r²SCAN+D4 run on La3S4 (space group I-43d) finished: total magnetic moment per formula unit = 0.00 μB
PBE+U run on K2NaNi2O4 (space group C2/c) (remark: another spin order may be lower) finished: total magnetic moment per formula unit = 3.00 μB